Calculated properties

According to r²SCAN, Zr2FePdBi2 [I-42d, tetragonal] has an electron Fröhlich coupling constant of 0.388, a conduction-band polaron binding energy of 11 meV, an electron polaron effective mass of 0.94 m0 and a mean energy of the longitudinal polar phonons of 28 meV.
At the r²SCAN level, KNaPrNbO5 [P4/nmm, tetragonal] shows an electron Fröhlich coupling constant of 3.52, a conduction-band polaron binding energy of 189 meV, an electron polaron effective mass of 1.9 m0, a hole Fröhlich coupling constant of 6.28 and a mean energy of the longitudinal polar phonons of 51 meV.
According to r²SCAN, La3UO6Cl3 [P6_3/m, hexagonal] has an electron Fröhlich coupling constant of 6.75, a hole Fröhlich coupling constant of 3.74, an Eb (hole polaron) of 182 meV, a m_pol (holes) of 3.6 m0 and a mean energy of the longitudinal polar phonons of 46 meV.
According to r²SCAN, KNa2GaO3 [Pnma, orthorhombic] has an electron Fröhlich coupling constant of 3.41, a conduction-band polaron binding energy of 138 meV, an electron polaron effective mass of 0.82 m0, a hole Fröhlich coupling constant of 9.00 and a mean energy of the longitudinal polar phonons of 39 meV.